[r2SCAN meta-GGA] BaSr2Ge3O9 [P-1, triclinic]: electron mass (at 9° from [1−1−1]) = 0.43 m_e, electron mass (at 20° from [1−11]) = 0.44 m_e, electron mass (at 18° from [110]) = 0.46 m_e
[r2SCAN+rVV10] LaCeN2I [P21/m, monoclinic]: electron mass (at 3° from a) = 8.8 m_e, electron mass (along b) = 13 m_e, electron mass (at 3° from the normal to the ab plane) = 15 m_e
[r2SCAN meta-GGA] CsLa(SeO4)2 [P-3, trigonal]: electron mass (in the ab plane) = 0.80 m_e, electron mass (along c) = 0.74 m_e
[r2SCAN+rVV10] Ca4PCl5 [C2/m, monoclinic]: electron mass (along b) = 0.34 m_e, electron mass (along c) = 0.44 m_e, electron mass (normal to the bc plane) = 11 m_e
[r2SCAN meta-GGA] Cs3RbRu2O8 [P-3m1, trigonal]: electron mass (in the ab plane) = 14 m_e
[r2SCAN+rVV10] C14H13Cl2NO3 [P-1, triclinic]: electron mass (at 10° from [110]) = 7.2 m_e, electron mass (at 8° from [1−10]) = 22 m_e
[r2SCAN meta-GGA] CsGaH3 [P-1]: electron mass (at 11° from [01−1]) = 0.42 m_e, electron mass (at 5° from [011]) = 0.44 m_e, electron mass (at 10° from the normal to the bc plane) = 0.69 m_e
[r2SCAN+rVV10] Na2ZrTeSe2 [C2/m, monoclinic]: electron mass (along a) = 0.53 m_e, electron mass (normal to the ab plane) = 1.4 m_e, electron mass (along b) = 2.5 m_e
[r2SCAN meta-GGA] Cs2NaSbF6 [R-3m, rhombohedral]: electron mass (in the ab plane) = 2.3 m_e
[r2SCAN meta-GGA] Cs2TlPb2F7 [C2/m, monoclinic]: electron mass (at 3° from a) = 0.73 m_e, electron mass (along b) = 1.3 m_e, electron mass (at 3° from the normal to the ab plane) = 3.2 m_e
[r2SCAN+rVV10] KInSnCl4 [I4mm]: electron mass (in the ab plane) = 0.32 m_e, electron mass (along c) = 18 m_e
[r2SCAN+U] FeCrO4F [C2/c]: electron mass (along b) = 2.4 m_e, electron mass (at 5° from [101]) = 2.5 m_e, electron mass (at 6° from [10−1]) = 6.1 m_e
[r2SCAN+rVV10] MgZnSnSe4 [I-4, tetragonal]: electron mass (in the ab plane) = 0.21 m_e, electron mass (along c) = 0.26 m_e
[r2SCAN meta-GGA] Zn6VO4(PO4)3 [P1, triclinic]: electron mass (along a) = 4.0 m_e
[r2SCAN+rVV10] Cs5ScO4 [Pmmn, orthorhombic]: electron mass (along a) = 0.47 m_e, electron mass (along b) = 0.77 m_e, electron mass (along c) = 0.82 m_e
[r2SCAN+rVV10] Tl2IBr3 [Ibam]: electron mass (along b) = 0.39 m_e, electron mass (along a) = 6.7 m_e, electron mass (along c) = 7.5 m_e
[r2SCAN+rVV10] CsLiYCl5 [C2/c, monoclinic]: electron mass (along c) = 0.72 m_e, electron mass (normal to the bc plane) = 14 m_e, electron mass (along b) = 39 m_e
[r2SCAN+rVV10] CsRbHBr3 [Cmcm, orthorhombic]: electron mass (along c) = 0.36 m_e, electron mass (along a) = 0.44 m_e, electron mass (along b) = 0.47 m_e
[r2SCAN+rVV10] C14H13CoNO7 [P-1, triclinic]: electron mass (at 3° from a) = 1.2 m_e, electron mass (at 3° from b) = 8.7 m_e
[r2SCAN meta-GGA] EuCuTeO6 [P-31c, trigonal]: electron mass (in the ab plane) = 17 m_e, electron mass (along c) = 14 m_e
[r2SCAN+U] AgV2(PO4)3 [R-3c, rhombohedral]: electron mass (in the ab plane) = 20 m_e, electron mass (along c) = 31 m_e
[r2SCAN+rVV10] Ba3PN [Pmc21]: electron mass (along a) = 0.53 m_e, electron mass (along c) = 0.61 m_e, electron mass (along b) = 0.67 m_e
[r2SCAN meta-GGA] Rb2Na3IO6 [C2/m, monoclinic]: electron mass (at 6° from [101]) = 0.46 m_e, electron mass (along [10−1]) = 0.53 m_e, electron mass (along b) = 0.54 m_e
[r2SCAN meta-GGA] Sr3Ta6Si4O26 [P-62m, hexagonal]: electron mass (in the ab plane) = 45 m_e, electron mass (along c) = 0.40 m_e
[r2SCAN meta-GGA] Ba4Nb2TeO12 [R3m, rhombohedral]: electron mass (in the ab plane) = 1.1 m_e, electron mass (along c) = 20 m_e
[r2SCAN meta-GGA] CsCu2H3 [Cmcm, orthorhombic]: electron mass (along c) = 0.42 m_e, electron mass (along a) = 0.46 m_e, electron mass (along b) = 1.1 m_e
[r2SCAN+rVV10] Ba2ZnTeSe5 [Cmc21, orthorhombic]: electron mass (along a) = 0.15 m_e, electron mass (along c) = 0.53 m_e
[r2SCAN meta-GGA] Ag3(PF6)Cl2 [C2/m, monoclinic]: electron mass (at 35° from the normal to the ab plane) = 0.46 m_e, electron mass (along b) = 0.57 m_e, electron mass (at 17° from [10−1]) = 0.63 m_e
[r2SCAN+rVV10] (BBrCl2)(BCl3) [Pm, monoclinic]: electron mass (along [101]) = 1.9 m_e, electron mass (along [10−1]) = 2.1 m_e, electron mass (along b) = 6.4 m_e
[r2SCAN meta-GGA] CaScAlSiO6 [C2]: electron mass (along c) = 2.9 m_e, electron mass (normal to the bc plane) = 6.9 m_e, electron mass (along b) = 7.7 m_e
[r2SCAN+U] CsK2WF6 [P21/c, monoclinic]: electron mass (at 2° from a) = 0.53 m_e, electron mass (at 2° from the normal to the ab plane) = 0.56 m_e, electron mass (along b) = 0.60 m_e
[r2SCAN meta-GGA] LuSb2O4Cl [P4/mmm, tetragonal]: electron mass (in the ab plane) = 0.27 m_e, electron mass (along c) = 0.36 m_e